Within r2SCAN, ordered Ta0.5Nb2.5Sb (0 0 1) (space group P-4m2) (terminated by Nb over Nb2Sb and, on the other side, terminated by Nb2Sb over Ta) is found to have a mean surface energy of 2.20 J/m² and a mean tensile surface stress averaged over directions of 2.5 N/m.
Within HSE06, TlInO2 (space group R-3m) is found to have a calculated band gap of 1.4 eV.
A vacant As site (VAs) in Ca8AsP3I4 (space group R-3m) was studied in DD-RSH-CAM (remark: further charges may be stable), where its transition level above valence band (+3/+2) equals 0.16 eV, its transition level below conduction band (+3/+2) equals 2.58 eV, its transition level above valence band (+2/+1) equals 1.13 eV and its transition level below conduction band (+2/+1) equals 1.62 eV.
AgScS2 (space group R-3m) was studied in r2SCAN shifted to the HSE06 gap, where its refractive index at long wavelengths equals 2.68, its electronic permittivity equals 7.17, its refractive index at 589 nm equals 2.89, its birefringence at long wavelengths equals 0.074, its birefringence at 589 nm equals 0.119 and its onset of direct absorption at 1 per μm equals 3.00 eV.
ordered MgTe0.5Se0.5 (11-20) (space group R3m) was studied in r2SCAN, where its surface energy equals 0.4 J/m².
HfZrW4 (space group F-43m) was studied in r2SCAN, where its states at the Fermi level equals 0.37 per eV per atom.
Within r2SCAN, AlCr5Se8 (space group F-43m) is found to have an electron density of states mass of 2.1 m_e, an effective density of conduction states at 300 K of 7.8e+19 per cm³, a distance to the next conduction band of its spin of 0.17 eV, a distance to the conduction bottom of the other spin of 0.11 eV, a hole mass of 3.2 m_e and a hole density of states mass of 3.9 m_e.
Within r2SCAN+rVV10 shifted to the HSE06 gap, Tl3CeY2S6 (space group C2/m) is found to have a calculated onset above band gap of 0.51 eV, an onset of direct absorption at 10 per μm of 4.97 eV, a direct absorption at 589 nm of 0.00 per μm and an efficiency of an ideal solar cell 0.5 μm thick by direct absorption of 3.9 %.
Within r2SCAN+rVV10, Heusler TaNi2Al (+1% biaxial strain in the (001) plane) is found to have a volume of 13 Å³ per atom.
Sr2Cu4GeSb3 (space group P-4m2) was studied in r2SCAN, where its elastic constant (C11) equals 107 GPa, its elastic constant (C12) equals 47.6 GPa, its elastic constant (C13) equals 54.2 GPa, its elastic constant (C33) equals 106 GPa and its elastic constant (C66) equals 37.2 GPa.
Holes in AuF (space group P21/m) was studied in HSE06 with spin–orbit coupling, where its Seebeck coefficient at 900 K (doping 1e+18 per cm³) equals 110 μV/K, its Seebeck coefficient at 900 K (doping 1e+19 per cm³) equals 124 μV/K and its Seebeck coefficient at 900 K (doping 1e+20 per cm³) equals 141 μV/K.
Within r2SCAN, La3MgCo (space group C2/m) is found to have an energy of formation of 0.0 eV per atom.
Ba3Cu6Ga5 (space group Immm) was studied in r2SCAN, where its reflectance (450 nm) equals 47 %, its reflectance (550 nm) equals 56 %, its reflectance (633 nm) equals 59 % and its reflectance (650 nm) equals 60 %.
YHfPt (space group P4/nmm) was studied in r2SCAN, where its interband ε2 (0.5 eV) equals 37, its interband ε2 (0.75 eV) equals 17, its interband ε2 (1 eV) equals 14, its interband ε2 (1.25 eV) equals 15, its interband ε2 (1.5 eV) equals 17 and its interband ε2 (2 eV) equals 18.
Li2CdSiSe4 (space group I-42m) was studied in optB86b-vdW+U, where its volume equals 24 Å³ per atom.
Measurements on unstrained Pt0.5Ni0.5 (alloy, disordered fcc, Fm-3m) find a band gap of 0 eV (a metal, no gap). Within HSE06, L10 NiPt (space group P4/mmm) (+1.2% biaxial strain in the (100) plane) is found to have a calculated band gap of 0.0 eV.
NiCoMnF6 (space group P42nm) was studied in r2SCAN+U, where its isochoric specific heat at 298 K equals 0.671 J/(g K).
Within r2SCAN, BaPt2As2 (space group C2/m) is found to have a reflectance (450 nm) of 42 %, a reflectance (550 nm) of 41 %, a reflectance (633 nm) of 43 % and a reflectance (650 nm) of 44 %.
glassy Se-As-Ge (27 at.% As and 5 at.% Ge, balance Se) was studied in r2SCAN with HSE06's shift (remark: a learned potential made the glass), where its refractive index at 1550 nm equals 2.729.
N-type conduction in KYHP3O10 (space group P-1) was studied in r2SCAN with spin–orbit coupling, where its Seebeck coefficient at 900 K (doping 1e+18 per cm³) equals -556 μV/K, its Seebeck coefficient at 900 K (doping 1e+19 per cm³) equals -359 μV/K, its Seebeck coefficient at 900 K (doping 1e+20 per cm³) equals -172 μV/K and its Seebeck coefficient at 900 K (doping 1e+21 per cm³) equals -27 μV/K.
Within r2SCAN+rVV10, glassy silicon boron aluminum oxide (B/(Si+B+Al) = 0.31, Al/(Si+B+Al) = 0.18) (remark: a learned potential made the glass) is found to have a density of 2.158 g/cm³, a Young's modulus of 52.179 GPa, a mean coordination of the cations of 3.709, a mean bond length of 1.583 Å and a formation energy of -2.852 eV/atom.
The F-W pair (FO–WHf) in ordered Hf0.5Zr0.5O2 (space group Pc) (an ordered alloy) was studied in HSE06 (remark: shallow levels aren't counted), where its highest stable charge equals 3 e.
Na4Zn (space group I4/mmm) was studied in r2SCAN, where its lowest optical phonon at the zone centre (negative if imaginary) equals 50.34 cm⁻¹.
Within r2SCAN+rVV10 with HSE06 band edges, Ge vacancy in BaGeSiS4 (space group P21/m) is found to have a zero phonon line (electron capture at charge 0) of 1.99 eV.
Within r2SCAN, Hf6CuBi2 (space group P-62m) is found to have a states at Fermi level with spin-orbit coupling of 0.64 per eV per atom.
Within r2SCAN, Ag5In2 (1 3 0) (space group Cccm) is found to have a work function of 4.3 eV.
HfCoP (space group Pnma) was studied in r2SCAN, where its field gradient Vzz (Hf) equals -9.13 ×10²¹ V/m², its field gradient's asymmetry (Hf) equals 0.24, its quadrupole coupling size (Hf) equals 744 MHz, its highest NQR line (Hf) equals 159 MHz, its field gradient Vzz (Co) equals 1.94 ×10²¹ V/m² and its field gradient's asymmetry (Co) equals 0.28.
Within r2SCAN+rVV10, hexagonal MoC(10-10) grown on cubic CrN(100) (remark: this method failed a lab check: work of separation) is found to have a work of separation of 3.26 J/m².
TaNb2W5 (space group I4/mmm) was studied in r2SCAN, where its energy of formation equals -0.1 eV per atom.
Within r2SCAN, Sr2RhZn (space group Pnma) is found to have an energy of formation of -0.3 eV per atom.
Within r2SCAN, Ni3Sn4 (space group C2/m) is found to have a permittivity at 633 nm (ε1) of -1.3 and a permittivity at 633 nm (ε2) of 22.
Within r2SCAN, Co3NiIn12 (space group Amm2) (at 3 GPa) is found to have a calculated band gap of 0.0 eV.